Formula & Symmetry & System & Theory & Remark & Result & measured \\
\hline
AlPSiS & P3m1 & - & r2SCAN+D3(BJ) & - & directional harmonic mean hole mass ⟨1/m$_{h}$*⟩⁻¹ 0.554 m_0 & - \\
(1 1 0)-oriented In1 La3 Mg2 surface & P4/mmm, no. 123 & thickness t = 5.5 Å & r2SCAN & - & γ$_{surf}$ 0.8 J m⁻² & - \\
Co1 La1 S3 & Pnma, no. 62 & - & r2SCAN & - & Pugh's ductility index (B/G) 1.92; longitudinal elastic wave velocity (v$_{l}$) 5.61 km s⁻¹; transverse wave speed c$_{T}$ 3.11 km s⁻¹; average sound speed v$_{avg}$ 3.47 km s⁻¹; θ$_{Debye}$ 390 K; minimum lattice thermal conductivity 0.94 W/mK & - \\
Cu4OF5 & Pmn21 & - & r2SCAN & - & ΔE$_{f}$ -1.4 eV per atom & - \\
Mg2Nb2O7 & P-1 & electrons & HSE06 + spin-orbit coupling & - & S (900 K, doping 1e+18 cm⁻³) -796 μV/K; S (900 K, doping 1e+19 cm⁻³) -598 μV/K; S (900 K, doping 1e+20 cm⁻³) -399 μV/K; S (900 K, doping 1e+21 cm⁻³) -201 μV/K & - \\
Al4 Ga2 O9 & P$\bar{3}$c1, no. 165 & temperature: 600 K & r2SCAN & - & Λ$_{median}$ of heat-carrying phonons 31 nm; median phonon group velocity (heat-carrying modes) 5.1 km s⁻¹; thermal-conductivity-weighted median phonon lifetime 5.0 ps & - \\
Cr2 Cs1 Nd1 O8 & P2/c, no. 13 & - & r2SCAN & - & electron effective mass along [010] 9.5 m_0; electron effective mass m$_{e}$* at 21° to [101] 30 m_0; electron effective mass m$_{e}$* at 12° to [10$\bar{1}$] 39 m_0 & - \\
Ba1 Cu2 F8 & C2, no. 5 & - & HSE06 & - & electronic dielectric constant 2.55; optical index n 1.60; birefringence Δn 0.120; below-bandgap Fresnel reflectance 0.053; clamped-ion polarisability 13.4 Å³ per formula unit & - \\
Ag2 S2 Se2 Si1 Zn1 & C2, no. 5 & - & PBEsol & - & lowest q = 0 optical phonon frequency ν$_{opt}$ (minus sign if imaginary) 43.53 cm⁻¹ & - \\
B4 Ba2 Ir5 & Fmmm, no. 69 & - & r2SCAN & - & ΔE$_{f}$ -0.5 eV per atom & - \\
Fm-3m Xe(110) on Ibam SiSe2(010) & - & - & r2SCAN+rVV10 & - & interfacial work of separation 0.10 J m⁻²; shortest interfacial contact distance 3.88 angstrom; interface dipole Δ -0.10 eV & - \\
Rb2MoO4 & Fd-3m & - & r2SCAN & - & density 4.01 g/cm3; ΔE vs. competing phases 64 meV per atom; cohesive energy (E$_{coh}$) 4.85 eV per atom & Rb2MoO4 (I, monoclinic, C2/m): density 3.877 g/cm³ (X-ray powder diffraction) \\
Ag1 Br4 Li1 & C2/c, no. 15 & - & r2SCAN+rVV10 & - & hole DOS effective mass 1.9 m_0; effective valence band density of states (300 K) 6.4e+19 cm^-3; ΔE(VB1–VB2) 0.01 eV & - \\
Si13C & Imm2 & neutral Si vacancy (site 3 of 7), 28-atom cell & rMS-RPBEl & doubtful: the moment doesn't fit the electron count, so bands are partly filled on this k-mesh & total spin magnetic moment of the cell 0.876 μ_B; maximum local spin moment 0.293 μ_B & - \\
Cl5 H1 Hg1 K2 & Cmc2$_{1}$, no. 36 & - & r2SCAN+rVV10 & - & ΔE$_{hull}$ 22 meV per atom; cohesive energy (E$_{coh}$) 2.73 eV per atom; density 3.38 g/cm3; formation energy per atom including spin-orbit coupling -1.449 eV per atom & - \\
Bi2 Br1 Nd1 O4 & P4/mmm, no. 123 & N$_{\mathrm{O}}$ defect & r2SCAN with HSE06 band edges & 4f levels left out & (-1/0) defect level above the top of the valence band 1.41 eV; (-1/0) defect level below the bottom of the conduction band 0.73 eV & - \\